Calculated properties

When SnAsSe2 (P21/m) is calculated with PBEsol, the unit-cell volume is 195.4 Å³, the number of atoms in the cell is 8 and the volume per atom is 24.42 Å³.
When Ga5P4Sb (Cm) is calculated with PBEsol, the unit cell volume is 431.3 Å³ and the number of formula units Z is 2.
We ran PBEsol on Ca4La2As3O2 (I4/mmm) and found that its unit cell volume is 494.1 Å³ and its number of atoms in the cell is 22.
When Pt7Ag (Fm-3m) is calculated with GFN1-xTB (tight binding), the cell volume is 552.9 Å³ and the number of formula units Z is 4.
We ran PET-OMat-S (machine-learned potential) on Mg4Mn4Si3Ge (I4mm) (remark: not the ground state) and found that its volume of the unit cell (24 atoms) is 376.9 Å³.
When La2FeRhTe6 (P2/c) is calculated with r²SCAN+rVV10, the cell volume (20 atoms) is 566.2 Å³.
When PbMgSe2 (Pmmn) is calculated with LDA, the unit cell volume (8 atoms) is 215.6 Å³ and the volume per atom is 26.95 Å³.
When Ca2AlIn3O8 (Pm) is calculated with HSE06, the unit cell volume is 182.3 Å³ and the number of atoms in the cell is 14.
We ran PBEsol on Pb2CGe (Pm) and found that its cell volume (8 atoms) is 173.4 Å³.
We ran PBEsol on Si5Ge3 (P-43m) and found that its unit cell volume is 167.5 Å³, its number of formula units Z is 1 and its volume per atom is 20.93 Å³.
When Ru2B (P-6m2) is calculated with r2SCAN, the cell volume V is 67.56 Å³ and the number of formula units Z is 2.
We ran LDA on Gd-211 (Gd211) and found that its cell volume (36 atoms) is 478.8 Å³.
We ran rVV10 on CBrN (Pmmn) and found that its cell volume V is 128.1 Å³ and its number of atoms in the cell is 6.
When Mo2N (R-3m) is calculated with PBEsol, the unit cell volume (hexagonal axes, 9 atoms) is 105.5 Å³ and the volume per atom is 11.72 Å³.
We ran PET-OMAD-S (machine-learned potential) on LiYInP2 (Pmmm) and found that its unit cell volume (5 atoms) is 93.04 Å³ and its volume per atom is 18.61 Å³.
We ran revPBE on TiHf2C2N (P3m1) and found that its conventional cell volume (6 atoms) is 70.32 Å³.